Computed values

BaCa2Ti3O9 [Cmmm, no. 65] was studied in revPBE, where its unit cell volume equals 371.5 Å³ and its number of atoms in the cell equals 30.